crystal & space group & theory & result \\
\hline
As$_{2}$LiSnTl & P-4m2 & GGA-PBE & cell volume V (Z = 1) 149.7 Å³ \\
rock-salt BaO & Fm-3m & PET-OMat-S (machine-learned potential) & cell volume V 176.6 Å³; number of atoms in the cell 8 \\
AuGa$_{3}$Sc$_{2}$ & P3m1 & GGA-PBEsol & cell volume V 107.0 Å³; number of atoms in the cell 6 \\
Sn2Si3Ge5 & R3m & DFT-LDA & cell volume V (hexagonal axes, 30 atoms) 693.1 Å³ \\
AlLa$_{2}$O$_{6}$Ru & R-3 & GGA-PBE & cell volume V (hexagonal axes) 357.2 Å³; number of atoms in the cell 30 \\
B$_{4}$SV$_{3}$ & P-6m2 & r2SCAN meta-GGA & cell volume V (8 atoms) 72.24 Å³; volume per atom 9.030 Å³ \\
NaP$_{2}$Pd$_{4}$ & P4$_{2}$/mnm & r2SCAN+rVV10 & cell volume V (Z = 2) 218.0 Å³ \\
Al$_{17}$Ca$_{48}$Hf & P-1 & r2SCAN meta-GGA & cell volume V (Z = 1) 2136 Å³ \\